Computed values

* PrPt2B2C [I4/mmm]: DFT (r2SCAN) field gradient's asymmetry (B) 0.00, quadrupole coupling size (B) 1.82 MHz, field gradient's asymmetry (C) 0.00
* Ag1 Au2 Cu1 Mg2 Zr2 [P-4m2, No. 115]: DFT (r2SCAN) field gradient's asymmetry (Cu) 0.00, quadrupole coupling size (Cu) 0.265 MHz, highest NQR line (Cu) 0.132 MHz, field gradient Vzz (Ag) 0.21 ×10²¹ V/m², field gradient's asymmetry (Ag) 0.00
* Mo1 Pt12 Zn3 [P4/mmm, No. 123]: DFT (r2SCAN) field gradient's asymmetry (Mo) 0.00
* HfZrAu [P4/mmm]: DFT (r2SCAN) field gradient's asymmetry (Hf) 0.00, field gradient Vzz (Zr) 0.09 ×10²¹ V/m², field gradient's asymmetry (Zr) 0.00
* Hf1 Hg1 S2 [R3m, No. 160]: r2SCAN+rVV10 field gradient's asymmetry (Hf) 0.01
* NbFe2Pt3 [P4/mmm]: DFT (r2SCAN) field gradient's asymmetry (Nb) 0.00, field gradient Vzz (Fe) 3.97 ×10²¹ V/m², field gradient's asymmetry (Fe) 0.00
* Fe1 Mo1 Pt1 Rh1 [I-4m2, No. 119]: DFT (r2SCAN) field gradient's asymmetry (Mo) 0.00, field gradient Vzz (Fe) 2.50 ×10²¹ V/m², field gradient's asymmetry (Fe) 0.00
* sulvanite Cu3VS4 [P-43m]: DFT (r2SCAN) field gradient's asymmetry (S) 0.00, quadrupole coupling size (S) 3.77 MHz, highest NQR line (S) 1.88 MHz
* B4 In5 Ir9 [P-62m, No. 189]: DFT (r2SCAN) field gradient's asymmetry (B) 0.00
* Cl7 Cr2 Cs2 Rb1 [I4/mmm, No. 139]: r2SCAN+U+rVV10 field gradient's asymmetry (Cr) 0.00, quadrupole coupling size (Cr) 3.85 MHz, highest NQR line (Cr) 1.92 MHz
* Au2 Ge1 Si1 Y2 [P-6m2, No. 187]: DFT (r2SCAN) field gradient's asymmetry (Si) 0.00
* Ba1 Bi1 Mg1 Sb1 [I4/mmm, No. 139]: r2SCAN+rVV10 field gradient's asymmetry (Bi) 0.00, quadrupole coupling size (Bi) 132 MHz, highest NQR line (Bi) 22.0 MHz, field gradient Vzz (Sb) -59.0 ×10²¹ V/m², field gradient's asymmetry (Sb) 0.23, quadrupole coupling size (Sb) 774 MHz
* Ag1 Au1 Cu1 Zn1 [I-4m2, No. 119]: DFT (r2SCAN) field gradient's asymmetry (Zn) 0.00, quadrupole coupling size (Zn) 0.450 MHz, highest NQR line (Zn) 0.135 MHz
* Ce1 Hg1 La1 O2 [I4mm, No. 107]: DFT (r2SCAN) field gradient's asymmetry (La) 0.00, field gradient's asymmetry (O) 0.64
* Ba2SrAg [P4mm]: DFT (r2SCAN) field gradient's asymmetry (Sr) 0.00, field gradient's asymmetry (Ag) 0.00